1. Sn2OIF (space group Cccm, No. 66), temperature: 400: PET-MAD, by heating in classical dynamics temperature of the first symmetry change of the time-averaged structure in molecular dynamics with a universal interatomic potential 112 K